Computed values

β-H$_3$KSi (Pnma)
functional: DFT-r2SCAN
total spin moment: 0.00 μB per formula unit